Computed values

r²SCAN+rVV10 gives HfGe2O6 (P-31m) a magnetic moment per atom of 0.0 Bohr magnetons per atom.
r²SCAN predicts that Mg2Ni6B (Fm-3m) has a magnetic moment per atom of 0.1 Bohr magnetons per atom.
r²SCAN+rVV10 predicts that tetragonal La₄Mn₃Sb₈ (I4̄2m) has a magnetic moment per atom of 0.3 Bohr magnetons per atom.
r²SCAN predicts that orthorhombic KNa₂OsO₅ (Immm) has a magnetic moment per atom of 0.0 Bohr magnetons per atom.